Formula, Symmetry, Method, Result
Nb8Fe, Fmmm, PBEsol, unit-cell volume (36 atoms) 598.9 Å³; volume per atom 16.64 Å³
Sc5Ni, P-1, r²SCAN, unit cell volume (Z = 1) 130.9 Å³; volume per atom 21.82 Å³
PdCo3Ge2Si2, Pm, PBEsol, cell volume (Z = 1) 102.6 Å³
NaCa2AsO, P4/mmm, LDA, unit cell volume 92.12 Å³; number of atoms in the cell 5
VCr2Ga, Ama2, r²SCAN, conventional cell volume (Z = 4) 224.8 Å³
Hf2Mn3Ga, R-3m, LDA, unit cell volume (hexagonal axes) 245.6 Å³; number of atoms in the cell 18; volume per atom 13.64 Å³
Ag3Hg2In3Te4Se4, P2, HISS, volume of the unit cell (16 atoms) 495.0 Å³
AgMnF4, P21/c, PBE, unit-cell volume 178.1 Å³; number of formula units Z 2
Pr15ScI16O80, C2, r²SCAN, unit cell volume 3295 Å³; number of atoms in the cell 224
SmAl4C3N, P-3m1, r²SCAN, volume of the conventional unit cell 221.0 Å³; number of atoms in the cell 18
MgHgSe2, Cm, r2SCAN+rVV10, cell volume 438.9 Å³; number of formula units Z 4
Zn2SnS2Se, P3m1, HSEsol, cell volume 148.1 Å³; number of atoms in the cell 6
LiAg2Al, Fm-3m, r²SCAN, unit cell volume 247.3 Å³; number of atoms in the cell 16; volume per atom 15.46 Å³
Sc7Pt2Se2, Imm2, r²SCAN, unit cell volume (22 atoms) 455.2 Å³; volume per atom 20.69 Å³
Sr2Cu6Sn, C2/m, r²SCAN, unit cell volume (18 atoms) 333.9 Å³; volume per atom 18.55 Å³
K2Sn2O3, I213, r2SCAN+rVV10, cell volume (Z = 4) 566.4 Å³
Y5Sn3, P63/mcm, r2SCAN+rVV10, volume of the conventional unit cell 452.8 Å³; number of atoms in the cell 16
Al6Sb2PAs3, P31m, PBEsol, unit cell volume 293.0 Å³; number of formula units Z 1; volume per atom 24.42 Å³
Lu3BO6, P21/c, r²SCAN, cell volume V 964.0 Å³; number of formula units Z 8
Ti3MoCo2Si3, Amm2, HSE06, cell volume V (Z = 2) 239.5 Å³; volume per atom 13.31 Å³
hydrophilite (CaCl2), -, PBE, conventional cell volume 174.6 Å³; number of atoms in the cell 6; volume per atom 29.11 Å³
InAl3Bi4, P3m1, rev-vdW-DF2, cell volume V 279.2 Å³; number of atoms in the cell 8; volume per atom 34.90 Å³
Li6CS, P-6m2, PET-OMat-S (machine-learned potential), volume of the unit cell (Z = 1) 98.32 Å³; volume per atom 12.29 Å³
hexagonal Fe3Ge, -, MACE-MPA-0 (machine-learned potential), unit-cell volume (Z = 2) 96.68 Å³